First-principles data

According to BEEF-vdW, Zn$_3$Ni$_6$V$_2$Ta (Cmmm) has a volume of the conventional unit cell (24 atoms) of 302.2 Å³ and a volume per atom of 12.59 Å³. According to DFT-r2SCAN, GaSc$_4$C$_2$Sb (P$\bar{6}$m2) has a volume of the conventional unit cell of 140.8 Å³ and a number of formula units Z of 1. According to DFT-r2SCAN, BeEu$_3$O$_5$ (Pnma) has a volume of the conventional unit cell (36 atoms) of 439.2 Å³. At the SevenNet-l3i5 (machine-learned potential) level, Hf4Co7Ge6 (Im-3m) shows a volume of the conventional unit cell (34 atoms) of 484.3 Å³ and a volume per atom of 14.24 Å³. At the SCAN level, Sr$_2$Si$_5$N$_8$ (Pmn2$_1$) shows a volume of the conventional unit cell of 361.8 Å³ and a number of formula units Z of 2. At the SevenNet-0 (machine-learned potential) level, LaHTe$_2$ (P2$_1$/m) (remark: doubtful: it relaxed to a cell whose proportions differ from the given one's by over 8%) shows a volume of the conventional unit cell of 252.2 Å³ and a number of formula units Z of 2. According to DFT-r2SCAN, SnGe$_3$Se$_3$Te (Amm2) has a volume of the conventional unit cell (16 atoms) of 403.8 Å³. At the DFT-HSE06 level, CuNiSb$_2$ (P$\bar{3}$m1) shows a volume of the conventional unit cell (Z = 1) of 73.08 Å³.